formula & space group & system & theory & linear specific heat coefficient γ [mJ/(mol K²)] \\
\hline
Co4Pd & I4/m & - & PBEsol+DMFT & 82.95 \\
IrPt3Ni3 & R-3 & (10-11) surface, 11.0 Å film & PBEsol+DMFT & 45.878 \\